Simulation summary

crystal  symmetry  method  result
Y5Zn3  P4/mmm, no. 123  DFT-r2SCAN  E_above_hull 20 meV atom⁻¹; cohesive energy (E_coh) 3.41 eV/atom; N(E_F) 0.78 per eV per atom; bare Sommerfeld coefficient 14.72 mJ/(mol K²); volumetric mass density 5.23 g/cm3
GeN3Ti4  P6_3/mmc, no. 194  DFT-r2SCAN  50 K vibrational entropy 5.6 J/(mol K); 100 K vibrational entropy 28.0 J/(mol K); 200 K vibrational entropy 89.6 J/(mol K); 298 K vibrational entropy 144.8 J/(mol K); 600 K vibrational entropy 265.6 J/(mol K); 1000 K vibrational entropy 363.2 J/(mol K)